Calculated properties

Compound  Space group  System  Theory  Remark  Result  experiment
Bi₄SnTe₇  P3̄m1  -  the RPA on formation and cohesion (on r2SCAN's orbitals)  from white Sn  formation energy by the RPA -0.253 eV per atom  formation enthalpy -255.8 kJ/mol, or -0.2209 eV/atom (298 K, EMF)
DyNiGa₂  Cmcm  -  r2SCAN  -  volume 17.0 Å³/atom  -
CaMnAl₁₁  C2/m  -  r2SCAN  -  quadrupole coupling size (Mn) 11.2 MHz; highest NQR line (Mn) 3.34 MHz  -
YTh3  C2/m  -  r2SCAN  -  energy of formation 0.04 eV/atom  -
Mg2ZnO3  Immm  wavelength: 193, thickness: 1200, diameter: 40, bias: 3, gap: HSE06, bands: semilocal  a photodiode's simulation (drift-diffusion, with HSE06's gap and AMSET on r2SCAN's bands)  -  photodiode bandwidth 17.54 GHz; quantum efficiency at 193 nm 100 %; bandwidth-efficiency product 17.54 GHz; saturation current density 2813.1 A/cm²  -
Cu₃NS₄  I4̄2m  same cell size and shape as Cu₃BS₄  PBEsol  -  density of states within about 0.2 eV of the Fermi level 0.337 states/eV per atom  -
perovskite TbMnO₃  -  -  r2SCAN+U  -  field gradient Vzz (Mn) -0.94 ×10²¹ V/m²; field gradient's asymmetry (Mn) 0.51; quadrupole coupling size (Mn) 7.53 MHz; highest NQR line (Mn) 2.16 MHz  -
schafarzikite-type MgSb₂O₄  -  Sb-on-Mg antisite (Sb_Mg)  HSE06  -  transition level above valence band (+3/+1) 1.83 eV; transition level below conduction band (+3/+1) 1.59 eV; transition level above valence band (+1/-1) 2.93 eV; transition level below conduction band (+1/-1) 0.50 eV  -
TiFeSb  F-43m  temperature: 1600  PET-OMat  -  difference between the largest and the smallest expansion along the cell's axes, from 300 K to 1600 K, in dynamics under a universal potential 0.0 10⁻⁶/K  -
CsMg4As3  P4/mmm  -  PBEsol  -  bulk modulus 28 GPa  -
CaB4O6F2  P-1  holes  HSE06 + spin-orbit coupling  The holes are so heavy that they may hop rather than move in bands, which the calculation assumes  Seebeck coefficient at 300 K (doping 1e+18 per cm³) 806 μV/K; Seebeck coefficient at 300 K (doping 1e+19 per cm³) 607 μV/K; Seebeck coefficient at 300 K (doping 1e+20 per cm³) 408 μV/K; Seebeck coefficient at 300 K (doping 1e+21 per cm³) 207 μV/K  -
Mn₃FeB₃C  Pm  (001) biaxial strain, ε∥ = +2.4%, ε⊥ = 0  HISS  -  net moment 1.42 μB/atom  -
HoICl₂  C2/m  -  HSE06  4f levels left out  calculated least direct gap 4.67 eV; calculated band gap with spin-orbit coupling 4.25 eV; calculated least direct gap with spin-orbit coupling 4.47 eV  -
La₂O(CN₂)₂  C2/c  temperature: 300 K  r2SCAN  -  lattice thermal conductivity (a) 3.4 W/(m K); lattice thermal conductivity (b) 3.4 W/(m K); lattice thermal conductivity (c) 3.7 W/(m K)  -
Sn4S3Te  Cmmm  at 8 GPa  r2SCAN  -  volume 23.5 Å³/atom  -
Na3AlCr2S6  C2/m  -  r2SCAN  -  field gradient Vzz (Al) 0.27 ×10²¹ V/m²; field gradient's asymmetry (Al) 0.05; quadrupole coupling size (Al) 0.943 MHz; highest NQR line (Al) 0.283 MHz; field gradient Vzz (Cr) 0.69 ×10²¹ V/m²; field gradient's asymmetry (Cr) 0.03  -
C36H30As2N2O4Pd  P-1  -  r2SCAN+rVV10  -  electrons per atom (filled shells, N 2p) 2.5; band centre from the valence band top (filled shells, N 2p) -7.20 eV; electrons per atom (filled shells, H 1s) 0.7; band centre from the valence band top (filled shells, H 1s) -5.49 eV; electrons per atom (filled shells, Pd 4d) 9.0; band centre from the valence band top (filled shells, Pd 4d) -1.82 eV  -
NaAlSe₂  I4/mcm  -  HSE06  -  calculated band gap 3.29 eV  -
Pd₅Se  C2/m  -  PBEsol+DMFT at 600 K with a fixed double counting  -  magnetic ions' share of the states at the poorer edge of the gap by DMFT, taken as 0 if there is no gap or a wide band sets it 0.00 %  -
La3Ag2Ga4  C2/m  -  r2SCAN  -  shear modulus 36.3 GPa; Young's modulus 91.8 GPa; Poisson ratio 0.27; density 7.07 g/cm³; hydrostatic bulk modulus 62.2 GPa; universal anisotropy index 0.57  -
CdZn3Se4  R3m  -  r2SCAN+rVV10  doubtful: it includes the strain energy of another functional's geometry  energy of formation -0.77 eV/atom  -
Cu2GaAlS4  I-42m  -  r2SCAN  -  highest phonon frequency 468 cm-1; highest longitudinal phonon frequency at gamma 467 cm-1; mean phonon frequency 235 cm-1; Debye temperature of the mean phonon frequency 450 K; widest phonon gap 44 cm-1; zero point energy 43.6 meV/atom  -
orthorhombic LaTiO₃  Pnma  -  r2SCAN  -  elongation of the equilibrium shape 1.02; flatness of the equilibrium shape 1.02; mean surface energy of the equilibrium shape 1.244 J/m²; formation energy of a 5 nm particle -3.398 eV per atom; sphericity of the equilibrium shape 0.94  -
Nb₈Ag  I4/mmm  (001) biaxial strain, ε∥ = +1%, ε⊥ = 0  r2SCAN  -  lowest optical phonon at the zone centre (negative if imaginary) 99.77 cm⁻¹  -
La3CrO  Pm-3m  -  LDA  -  net moment 0.72 μB/atom  -
cubic BAs  F4̄3m  [001] axis strained uniaxially by -1.5%  r2SCAN+D3(BJ)-ATM  -  energy relative to the unstrained cell 2.552 meV/atom; uniaxial stress, positive in tension -3.999 GPa  -
alpha-quartz SiO₂  P3₂21  Mg-N pair (Mg_Si–N_O)  HSE06  Mg_Si–N_O can rearrange into a lower defect; the host may rearrange around Mg_Si(+1); a lower state of Mg_Si(+1) may be missing  binding energy (positive if they attract) (Fermi level at the valence band's top) 4.66 eV  -
Ag₃NbS₃Se  R3m  -  r2SCAN  -  volume 28.1 Å³/atom  -
Sc₃MgRh₄  R3̄m  -  r2SCAN  -  resistivity times mean free path along worst axis 14.8 ×10⁻¹⁶ Ω m²  -
LaRuZn₁₁  C2/m  -  r2SCAN  -  mean Bader charge (La) 1.44 e; mean Bader charge (Ru) -0.77 e; mean Bader charge (Zn) -0.06 e  -
Ca₂Co₃Ag  R3̄m  -  PBEsol  -  volume 16.3 Å³/atom  -
MnCr3(PO4)6  P1  -  r2SCAN+U  -  field gradient Vzz (Mn) 0.34 ×10²¹ V/m²; field gradient's asymmetry (Mn) 0.29; quadrupole coupling size (Mn) 2.69 MHz; highest NQR line (Mn) 0.795 MHz  -